{"formula": "InAl5P2As4", "sg": "P3m1", "xc": "r2SCAN meta-GGA", "volume of the conventional unit cell [Å³]": 274.7, "number of formula units Z": 1}
{"formula": "rhombohedral CaPbS₂", "sg": "No. 166", "xc": "DFT (PBEsol)", "conventional cell volume (hexagonal axes, Z = 3) [Å³]": 290.0, "volume per atom [Å³]": 24.17}
{"formula": "triclinic GaMoO₂", "sg": "No. 2", "xc": "r2SCAN meta-GGA", "conventional cell volume (Z = 8) [Å³]": 363.2, "volume per atom [Å³]": 11.35}
{"formula": "tetragonal Sc₄FeRu", "sg": "No. 123", "xc": "r2SCAN meta-GGA", "cell volume V [Å³]": 117.5, "number of atoms in the cell": 6}
{"formula": "rhombohedral ScAl₃O₆", "sg": "No. 148", "xc": "r2SCAN meta-GGA", "unit cell volume (hexagonal axes, Z = 6) [Å³]": 556.2}
{"formula": "tetragonal Ti₂Ru", "sg": "No. 123", "xc": "r2SCAN meta-GGA", "volume of the unit cell (Z = 2) [Å³]": 91.71}
{"formula": "orthorhombic Cs₃Cu₂I₅", "sg": "No. 62", "xc": "revPBE+D3", "unit cell volume (40 atoms) [Å³]": 1693}
{"formula": "orthorhombic BaAl₂Te₂Se₂", "sg": "No. 66", "xc": "r2SCAN meta-GGA", "unit cell volume [Å³]": 924.8, "number of formula units Z": 4, "volume per atom [Å³]": 33.03}